Computed values

[r²SCAN+U] CaNiPd₃O₈ (space group R3̄m): lattice vibrational entropy at 50 K = 13 J/(mol K), lattice vibrational entropy at 100 K = 47 J/(mol K), lattice vibrational entropy at 200 K = 133 J/(mol K), lattice vibrational entropy at 298 K = 217 J/(mol K), lattice vibrational entropy at 600 K = 408 J/(mol K), lattice vibrational entropy at 1000 K = 566 J/(mol K)
[r2SCAN] Y2MgIrO6 (space group P21/c): lattice vibrational entropy at 50 K = 10 J/(mol K), lattice vibrational entropy at 100 K = 44 J/(mol K), lattice vibrational entropy at 200 K = 122 J/(mol K), lattice vibrational entropy at 298 K = 191 J/(mol K), lattice vibrational entropy at 600 K = 342 J/(mol K), lattice vibrational entropy at 1000 K = 464 J/(mol K)
[r²SCAN+rVV10] Cs2Li3I5 (space group C2/m): lattice vibrational entropy at 50 K = 132 J/(mol K), lattice vibrational entropy at 100 K = 253 J/(mol K), lattice vibrational entropy at 200 K = 401 J/(mol K), lattice vibrational entropy at 298 K = 495 J/(mol K), lattice vibrational entropy at 600 K = 666 J/(mol K), lattice vibrational entropy at 1000 K = 793 J/(mol K)
[r2SCAN] CrSbSe (space group P2₁3): lattice vibrational entropy at 50 K = 9.6 J/(mol K), lattice vibrational entropy at 100 K = 33.6 J/(mol K), lattice vibrational entropy at 200 K = 73.8 J/(mol K), lattice vibrational entropy at 298 K = 101.4 J/(mol K), lattice vibrational entropy at 600 K = 152.1 J/(mol K), lattice vibrational entropy at 1000 K = 189.9 J/(mol K)
[r2SCAN] sodium cyanide phase III (NaCN): lattice vibrational entropy at 50 K = 7.2 J/(mol K), lattice vibrational entropy at 100 K = 27.6 J/(mol K), lattice vibrational entropy at 200 K = 63.3 J/(mol K), lattice vibrational entropy at 298 K = 87.6 J/(mol K), lattice vibrational entropy at 600 K = 132.9 J/(mol K), lattice vibrational entropy at 1000 K = 168.0 J/(mol K); vs expt.: NaCN (Fm-3m): standard entropy = 115.6 J/(mol K) (298 K)
[r²SCAN+rVV10] CrAsS₃ (space group Pnma): lattice vibrational entropy at 50 K = 12.0 J/(mol K), lattice vibrational entropy at 100 K = 38.5 J/(mol K), lattice vibrational entropy at 200 K = 92.5 J/(mol K), lattice vibrational entropy at 298 K = 134.0 J/(mol K), lattice vibrational entropy at 600 K = 216.0 J/(mol K), lattice vibrational entropy at 1000 K = 278.5 J/(mol K)
[r2SCAN] gadolinium orthogallate (GdGaO3) (space group Pnma): lattice vibrational entropy at 50 K = 6.5 J/(mol K), lattice vibrational entropy at 100 K = 25.0 J/(mol K), lattice vibrational entropy at 200 K = 66.5 J/(mol K), lattice vibrational entropy at 298 K = 102.0 J/(mol K), lattice vibrational entropy at 600 K = 178.5 J/(mol K), lattice vibrational entropy at 1000 K = 240.0 J/(mol K)
[r2SCAN] CuCrHfS₄ (space group Cm): lattice vibrational entropy at 50 K = 21.0 J/(mol K), lattice vibrational entropy at 100 K = 63.0 J/(mol K), lattice vibrational entropy at 200 K = 143.5 J/(mol K), lattice vibrational entropy at 298 K = 203.0 J/(mol K), lattice vibrational entropy at 600 K = 318.5 J/(mol K), lattice vibrational entropy at 1000 K = 406.0 J/(mol K)
[r2SCAN] ThCr2Si2-type SrCo₂Si₂: lattice vibrational entropy at 50 K = 8.0 J/(mol K), lattice vibrational entropy at 100 K = 33.0 J/(mol K), lattice vibrational entropy at 200 K = 85.5 J/(mol K), lattice vibrational entropy at 298 K = 126.5 J/(mol K), lattice vibrational entropy at 600 K = 207.5 J/(mol K), lattice vibrational entropy at 1000 K = 269.5 J/(mol K)
[r2SCAN] Ca₃MgS₄ (space group P4/mmm): lattice vibrational entropy at 50 K = 15.2 J/(mol K), lattice vibrational entropy at 100 K = 64.0 J/(mol K), lattice vibrational entropy at 200 K = 160.8 J/(mol K), lattice vibrational entropy at 298 K = 231.2 J/(mol K), lattice vibrational entropy at 600 K = 364.0 J/(mol K), lattice vibrational entropy at 1000 K = 464.8 J/(mol K)
[r2SCAN] BaAlSi₄O₃N₅ (space group Cmc2₁): lattice vibrational entropy at 50 K = 17 J/(mol K), lattice vibrational entropy at 100 K = 49 J/(mol K), lattice vibrational entropy at 200 K = 125 J/(mol K), lattice vibrational entropy at 298 K = 197 J/(mol K), lattice vibrational entropy at 600 K = 377 J/(mol K), lattice vibrational entropy at 1000 K = 536 J/(mol K)
[r2SCAN] MgHfN₂ (space group I4₁/amd): lattice vibrational entropy at 50 K = 4.0 J/(mol K), lattice vibrational entropy at 100 K = 16.0 J/(mol K), lattice vibrational entropy at 200 K = 45.6 J/(mol K), lattice vibrational entropy at 298 K = 72.4 J/(mol K), lattice vibrational entropy at 600 K = 132.0 J/(mol K), lattice vibrational entropy at 1000 K = 180.8 J/(mol K)